First-principles data

## HfTaAsP [No. 186]
MS2 results
conventional cell volume (8 atoms): 139.6 Å³

## Ni₃S₂ [No. 63]
DFT (PBEsol) results
conventional cell volume (20 atoms): 234.3 Å³

## zircon-type LuVO₄
DFT (PBEsol) results
conventional cell volume: 298.7 Å³
number of atoms in the cell: 24

## BaMnF₄ [No. 36]
PBE+U results
conventional cell volume: 399.6 Å³
number of formula units Z: 4

## PtTe [R-3m]
rev-vdW-DF2 results
conventional cell volume (hexagonal axes): 277.8 Å³
number of formula units Z: 6

## β-NaFeO₂
r2SCAN+U+rVV10 results
conventional cell volume: 214.7 Å³
number of atoms in the cell: 16
volume per atom: 13.42 Å³

## TiNbMo2 [Fm-3m]
DFT (PBEsol) results
conventional cell volume (16 atoms): 252.5 Å³

## La₂PbSnO₆ [No. 148]
MACE-MPA-0+D3(BJ) (machine-learned potential) results
conventional cell volume (hexagonal axes, 30 atoms): 486.5 Å³
volume per atom: 16.22 Å³

## NaScAs₂O₇ [No. 5]
r2SCAN meta-GGA results
conventional cell volume: 287.3 Å³
number of formula units Z: 2
volume per atom: 13.06 Å³

## Mg₄MnSe₂Te₃ [No. 44]
DFT (PBEsol) results
remark: not the ground state
conventional cell volume (20 atoms): 594.1 Å³

## LiGaS₂ [No. 122]
r2SCAN meta-GGA results
conventional cell volume: 322.8 Å³
number of formula units Z: 4
volume per atom: 20.17 Å³

## AlB₃N₄ [No. 38]
rVV10 results
conventional cell volume: 329.4 Å³
number of atoms in the cell: 32

## Ti3Mo3C2N4 [P-3m1]
PET-OMAD-S (machine-learned potential) results
conventional cell volume: 119.2 Å³
number of formula units Z: 1

## Ga₂BSb₃ [No. 44]
PET-MAD-S 1.6 (machine-learned potential) results
conventional cell volume: 297.3 Å³
number of atoms in the cell: 12

## TiB [Pnma]
PET-OMAD-S (machine-learned potential) results
conventional cell volume: 83.23 Å³
number of atoms in the cell: 8

## α-GeTe [No. 160]
LAK results
conventional cell volume (hexagonal axes, Z = 3): 197.0 Å³

## MoNiP₂ [No. 194]
r2SCAN meta-GGA results
conventional cell volume (Z = 2): 107.0 Å³
volume per atom: 13.38 Å³

## InAl3P2As2 [Cmm2]
DFT (PBEsol) results
conventional cell volume: 364.0 Å³
number of formula units Z: 2

## CaMg6 [Pnma]
r2SCAN meta-GGA results
conventional cell volume (Z = 4): 715.1 Å³

## Ba₂PtNi₃ [No. 166]
HSE06 hybrid DFT results
conventional cell volume (hexagonal axes, Z = 3): 335.7 Å³

## ThCH [No. 12]
r2SCAN meta-GGA results
conventional cell volume: 177.6 Å³
number of atoms in the cell: 12

## ZrTiWSi₆ [No. 3]
PET-OMAD-S (machine-learned potential) results
conventional cell volume: 129.2 Å³
number of formula units Z: 1
volume per atom: 14.36 Å³

## AgInSi2As4 [I-4]
r2SCAN+rVV10 results
conventional cell volume (Z = 2): 372.6 Å³

## Mg₄PdZn [No. 12]
DFT (PBE) results
conventional cell volume: 224.1 Å³
number of formula units Z: 2

## Ni₆GeSi [No. 123]
SevenNet-0 (machine-learned potential) results
conventional cell volume: 88.07 Å³
number of formula units Z: 1
volume per atom: 11.01 Å³

## CaSb2Te4 [R-3m]
r2SCAN+rVV10 results
conventional cell volume (hexagonal axes): 694.0 Å³
number of atoms in the cell: 21

## ZnGeN₂ [No. 160]
DFT (PBE) results
conventional cell volume (hexagonal axes, Z = 3): 143.7 Å³

## Sc₂HfIn [No. 123]
HSE12s results
conventional cell volume: 92.56 Å³
number of atoms in the cell: 4
volume per atom: 23.14 Å³

## Ti5Cr [Cmmm]
HSE06 hybrid DFT results
conventional cell volume: 193.5 Å³
number of atoms in the cell: 12
volume per atom: 16.13 Å³

## BiTe [No. 225]
HSE06 hybrid DFT results
conventional cell volume: 264.8 Å³
number of atoms in the cell: 8

## gamma-TiAl [No. 123]
RPBE results
conventional cell volume: 33.17 Å³
number of atoms in the cell: 2
volume per atom: 16.59 Å³

## SnGeBi₄Se₈ [No. 160]
DFT (PBEsol) results
conventional cell volume (hexagonal axes): 1300 Å³
number of atoms in the cell: 42